DFT results

SnGe$_4$S$_2$Te$_3$ (space group Cm, No. 8), neutral Ge vacancy (VGe) (site 1 of 4), 30-atom cell, μ$_i$ = μ$_i$(pure element) | MS0 (remark: doubtful: it includes the strain energy of another functional's geometry) | defect formation energy: 0.0 eV
zinc arsenate (space group P2$_1$/c, No. 14), Zn vacancy (VZn), 4e site, x = 0.02, y = 0.14, z = 0.61, in the growth limit that most favours the defect | r2SCAN with HSE06 band edges | formation energy in the +2 charge state with the Fermi level at the valence band maximum: 1.62 eV | formation energy in the +1 charge state with the Fermi level at the valence band maximum: 2.95 eV | formation energy in the 0 charge state with the Fermi level at the valence band maximum: 3.92 eV | formation energy in the -1 charge state with the Fermi level at the valence band maximum: 5.17 eV | formation energy in the -2 charge state with the Fermi level at the valence band maximum: 7.05 eV
SnTl$_2$As$_2$O$_6$ (space group P$\bar{3}$m1, No. 164) | r2SCAN+rVV10 | energy above the convex hull: 17 meV per atom | cohesive energy (E$_{coh}$): 4.22 eV/atom | theoretical density: 7.04 g/cc | formation enthalpy with spin-orbit coupling: -1.335 eV/atom
SnIn$_2$NiO$_6$ (space group R3, No. 146) | r2SCAN+U and HSE06 | centre of the most intense infrared absorption band: 449 cm-1 | maximum IR mode intensity: 2008 km/mol | sum of IR intensities: 6501 km/mol | highest polar LO phonon frequency: 656 cm-1
AlV$_3$ (space group P6$_3$/mmc, No. 194) | HSE (remark: doubtful: the average over energy may be far from the value at the Fermi level itself, and can even change the other way) | density of states within about 0.2 eV of the Fermi energy: 0.657 states/eV per atom
TiTl$_2$RbBr$_6$ (space group P$\bar{1}$, No. 2) | r2SCAN+U+rVV10 | EFG V$_{zz}$ (Rb): 3.70 ×10²¹ V/m² | electric field gradient asymmetry η at the rubidium nucleus: 0.08 | Rb quadrupolar coupling magnitude: 11.9 MHz | highest Rb NQR frequency: 5.97 MHz | EFG V$_{zz}$ (Tl): 1.40 ×10²¹ V/m² | electric field gradient asymmetry η at the thallium nucleus: 0.94
a-Ag$_{11}$Ge$_{20}$S$_{22}$Se$_{47}$ | r2SCAN with HSE06's shift (remark: a learned potential made the glass; this method failed a lab check: Tauc gap, between like materials) | calculated E$_g$ (Tauc): 1.318 eV
Y2Si7O2 (space group R-3m) | r²SCAN | ΔE$_f$: -1.3 eV/atom